Simulation summary

AgHg₂BS₄ (No. 31), Be substitutional on B (BeB) by HSE06 hybrid DFT → transition level above valence band (+1/-1) 0.44 eV, transition level below conduction band (+1/-1) 1.20 eV
monoclinic HfO2 (P21/c), Si on Hf's site next to a vacancy of O by PBE0 → transition level above valence band (+2/0) 4.40 eV, transition level above valence band (0/-1) 4.93 eV, transition level above valence band (-1/-2) 5.60 eV
thortveitite (Sc2Si2O7) (C2/m), Co on Sc's site by r2SCAN with HSE06 band edges → transition level above valence band (0/-1) 2.63 eV, transition level below conduction band (0/-1) 3.76 eV, transition level above valence band (-1/-2) 5.95 eV
c-Zr3N4 (I-43d), interstitial N by DD-RSH-CAM → transition level above valence band (+1/-1) 0.58 eV, transition level below conduction band (+1/-1) 0.86 eV
Ba₂BN₂F (No. 62), vacancy on the F sublattice (VF) by DD-RSH-CAM → transition level above valence band (+1/0) 3.06 eV, transition level below conduction band (+1/0) 1.77 eV, transition level above valence band (0/-1) 4.33 eV, transition level below conduction band (0/-1) 0.51 eV
CdZn3Te4 (P-43m), Te on Cd's site by DD-RSH-CAM (remark: further charges may be stable) → transition level above valence band (+2/+1) 0.40 eV, transition level below conduction band (+2/+1) 2.09 eV, transition level above valence band (+1/0) 0.66 eV, transition level below conduction band (+1/0) 1.83 eV, transition level above valence band (0/-2) 1.70 eV, transition level below conduction band (0/-2) 0.79 eV
MgBeO₂ (No. 33), Be antisite on the Mg site (BeMg) by r2SCAN with HSE06 band edges → transition level above valence band (+1/0) 1.08 eV, transition level below conduction band (+1/0) 5.47 eV
CuAuIn2S4 (Fmm2), Cr on Cu's site by r2SCAN with HSE06 band edges → transition level above valence band (+2/+1) 0.36 eV, transition level below conduction band (+2/+1) 1.39 eV, transition level above valence band (+1/0) 1.30 eV, transition level below conduction band (+1/0) 0.45 eV